Simulation summary

Ag3As11 (Cm, #8)
functional: r²SCAN+rVV10
hull distance: 45 meV per atom
cohesive energy per atom: 3.04 eV/atom
calculated density: 5.57 g/cm3